Calculated properties

Calculations on CaMg4Sc [C2/m, #12] with r2SCAN yield an absolute value of eQV_zz/h at the scandium nucleus of 7.86 MHz and a max. NQR freq. (Sc) of 1.65 MHz.
Calculations on Ba4N2Cl5 [Immm] with r2SCAN yield a first peak position above the first inflection point of 0.4 eV.
Calculations on Ag2S3SeSiSr [P1, #1] with r2SCAN (remark: without LO-TO splitting) yield a highest Γ-point phonon frequency of 512 cm^-1.
Calculations on H_i in As2Be [C2/c, #15] (growth conditions giving the lowest defect formation energy) with r2SCAN with HSE06 band edges (remark: further charges may be stable) yield an E_form (E_F at midgap) of 2.14 eV.
With HISS, we obtain for the (001) surface of MnTiF6 [Fm-3m] (4.0 Å film) a VBM depth below vacuum of 9.47 eV.
With r2SCAN+rVV10, we obtain for Fm-3m SrF2(111) on P63/mmc Ru(0001) (remark: an idealized interface; this method failed its lab check) a frozen-ion inverse interfacial capacitance of -0.1 m²/F and an interface contribution to EOT (frozen ions) of 0.0 Å.
With r2SCAN+U, we obtain for Ba2MgMoO6 [Fm-3m, #225] (temperature: 300) a lattice thermal conductivity along the c axis at 300 K (BTE, r2SCAN+U) of 7.02 W/m·K.
Calculations on cubic ZnTe (110)/cubic Dy2O3 (110) with r2SCAN+rVV10 with HSE06 band edges (remark: 4f levels left out) yield a valence band offset E_v(ZnTe) − E_v(Dy2O3) of 2.29 eV and a conduction band offset E_c(ZnTe) − E_c(Dy2O3) of -1.17 eV.
Calculations on normal spinel Al2MgO4 with r2SCAN yield an optical permittivity ε_opt of 2.90, a lowest optical phonon frequency of 266 cm^-1, a wavenumber of the highest vibrational mode at the Brillouin zone center with TO–LO splitting of 855 cm^-1 and a polar coupling factor 1/ε(∞) − 1/ε(0) of 0.218. As measured, it has an electronic permittivity of 3 (square of refractive index).
With r2SCAN+rVV10, we obtain for Rb2KH3 [Immm] an absolute value of eQV_zz/h at the potassium nucleus of 1.01 MHz and a max. NQR freq. (K) of 0.550 MHz.
With r2SCAN, against HSE06's band edges, we obtain for Rh_Ta in ferroelectric LiO3Ta [R3c, #161] a donor ionization energy of 3.57 eV, an acceptor level above the VBM of 2.15 eV and a deepest defect energy level (above the VBM or below the CBM, whichever is closer) of 2.58 eV.
With r2SCAN+U shifted to the HSE06 gap, we obtain for Cl8CrLi5 [Cmmm, #65] a photon energy at which the direct absorption coefficient reaches 1 μm⁻¹ of 4.35 eV, a calculated energy difference ΔE (absorption onset minus band gap) of 0.16 eV, a photon energy at which the direct absorption coefficient reaches 10 μm⁻¹ of 4.59 eV, a direct absorption coefficient at 589 nm of 0.00 per μm and an ideal solar conversion efficiency of a 0.5 micron thick PV cell without phonon-assisted absorption of 0.0 %.
With r2SCAN+rVV10, we obtain for amorphous Sn64In17Si10W9 oxide (remark: a learned potential made the glass; this method failed its lab check; its conductivities tend to be low) a thermal conductivity (Allen-Feldman, 100 K) of 0.395 W/m·K, a thermal conductivity (Allen-Feldman, 150 K) of 0.522 W/m·K, a thermal conductivity (Allen-Feldman, 200 K) of 0.609 W/m·K, a thermal conductivity (Allen-Feldman, 250 K) of 0.669 W/m·K, a thermal conductivity (Allen-Feldman, 400 K) of 0.765 W/m·K and a thermal conductivity (Allen-Feldman, 500 K) of 0.795 W/m·K.
Calculations on the (011) MnO11P3Sr2 surface [P2_1/c, #14] (outermost layer SrO4, subsurface O, from the bulk band edges) with HSE06 yield a VBM depth below vacuum of 7.75 eV.
Calculations on N_O in AgAsO4Zn [I-4, #82] with r2SCAN with HSE06 band edges yield a 0–0 transition energy for hole capture starting from charge state -1 of 1.72 eV and a PL peak position for radiative hole capture by the -1 charge state of 1.18 eV.
With rVV10, we obtain for C10H8Br2I2Sb2Pt [P-1, #2] an E_f of 0.02 eV atom⁻¹.